{"compound": "TmNi2Al3", "space_group": "P6/mmm", "method": "r²SCAN", "cell volume (Z = 3) [Å³]": 276.3}
{"compound": "Ba3SnS", "space_group": "R3c", "method": "r²SCAN", "cell volume (hexagonal axes, 30 atoms) [Å³]": 1265}
{"compound": "Ag2Cu3", "space_group": "C2/m", "method": "GGA-PBEsol", "cell volume [Å³]": 136.6, "number of formula units Z": 2}
{"compound": "KOsH2Cl8", "space_group": "P-1", "method": "r2SCAN+rVV10", "cell volume [Å³]": 273.6, "number of formula units Z": 1}
{"compound": "Cu2ZnCl4", "space_group": "I-42m", "method": "r²SCAN", "cell volume (14 atoms) [Å³]": 301.6}
{"compound": "Pb2Sc2S3Po2", "space_group": "P-3m1", "method": "r2SCAN+rVV10", "cell volume [Å³]": 240.0, "number of formula units Z": 1, "volume per atom [Å³]": 26.67}
{"compound": "In2PN", "space_group": "P3m1", "method": "MACE-MPA-0 (machine-learned potential)", "cell volume (4 atoms) [Å³]": 82.42}
{"compound": "Na2CaTaAs3", "space_group": "Pnma", "method": "r²SCAN", "cell volume [Å³]": 700.8, "number of atoms in the cell": 28}
{"compound": "NbNi3Al4", "space_group": "Pm", "method": "GGA-PBEsol", "cell volume (8 atoms) [Å³]": 106.3}
{"compound": "PdPtSe4", "space_group": "P21/c", "method": "MACE-MPA-0 (machine-learned potential)", "cell volume (Z = 2) [Å³]": 241.6, "volume per atom [Å³]": 20.13}
{"compound": "RbCrCl3", "space_group": "C2/c", "method": "r2SCAN+rVV10", "cell volume [Å³]": 1028, "number of formula units Z": 8, "volume per atom [Å³]": 25.69}
{"compound": "Sr4V2O7", "space_group": "Cmce", "method": "PBE+U", "cell volume (Z = 4) [Å³]": 780.5}
{"compound": "W2SO5", "space_group": "P4mm", "method": "HSE", "cell volume [Å³]": 151.6, "number of formula units Z": 1, "volume per atom [Å³]": 18.95}
{"compound": "Li2CuVS4", "space_group": "I-42m", "method": "r²SCAN", "cell volume (Z = 2) [Å³]": 308.5}
{"compound": "Cu2InMnSe4", "space_group": "I-42m", "method": "r²SCAN", "cell volume (16 atoms) [Å³]": 374.2, "volume per atom [Å³]": 23.39}
{"compound": "Ti2AuC", "space_group": "R3m", "method": "rev-vdW-DF2", "cell volume (hexagonal axes, Z = 3) [Å³]": 165.6, "volume per atom [Å³]": 13.80}
{"compound": "MnCu2", "space_group": "Cmcm", "method": "GGA-PBEsol", "cell volume [Å³]": 144.6, "number of atoms in the cell": 12}
{"compound": "V7AlN2", "space_group": "Fm-3m", "method": "BLYP", "cell volume (40 atoms) [Å³]": 504.0, "volume per atom [Å³]": 12.60}
{"compound": "Mn5Ni", "space_group": "P-62m", "method": "OFR2", "cell volume [Å³]": 61.63, "number of formula units Z": 1}
{"compound": "Sn2Au4SbBi", "space_group": "I4/mmm", "method": "GGA-PBEsol", "cell volume [Å³]": 371.2, "number of atoms in the cell": 16}
{"compound": "Mn3Co3Ga2", "space_group": "R-3m", "method": "SevenNet-l3i5 (machine-learned potential)", "cell volume (hexagonal axes) [Å³]": 291.1, "number of formula units Z": 3}
{"compound": "Bi2MgTiO6", "space_group": "R3", "method": "HSEsol", "cell volume (hexagonal axes) [Å³]": 366.9, "number of formula units Z": 3}
{"compound": "SrLa2Ga2O7", "space_group": "I4/mmm", "method": "r²SCAN", "cell volume (Z = 2) [Å³]": 307.0, "volume per atom [Å³]": 12.79}
{"compound": "Sr4Zn3Ga", "space_group": "Pmm2", "method": "r²SCAN", "cell volume [Å³]": 249.3, "number of atoms in the cell": 8, "volume per atom [Å³]": 31.16}
{"compound": "YScSeS", "space_group": "R3m", "method": "GGA-PBE", "cell volume (hexagonal axes) [Å³]": 250.7, "number of atoms in the cell": 12}
{"compound": "Ca4BiSeSI", "space_group": "I-4m2", "method": "LDA", "cell volume (Z = 2) [Å³]": 441.8, "volume per atom [Å³]": 27.61}
{"compound": "MoRu40Si39", "space_group": "I4/m", "method": "r²SCAN", "cell volume (Z = 2) [Å³]": 1990}
{"compound": "Sr4Ni3PdIn4", "space_group": "Pm", "method": "GGA-PBEsol", "cell volume (12 atoms) [Å³]": 274.8}
{"compound": "In2Ga3As5", "space_group": "Cm", "method": "r²SCAN", "cell volume [Å³]": 499.1, "number of formula units Z": 2, "volume per atom [Å³]": 24.95}
{"compound": "Mn4Al3Si5", "space_group": "P2", "method": "r²SCAN", "cell volume (Z = 1) [Å³]": 145.9}
{"compound": "MoPt4", "space_group": "I4/mmm", "method": "r²SCAN", "cell volume [Å³]": 152.3, "number of formula units Z": 2, "volume per atom [Å³]": 15.23}
{"compound": "NaNbO2", "space_group": "P63/mmc", "method": "r²SCAN", "cell volume [Å³]": 86.96, "number of formula units Z": 2}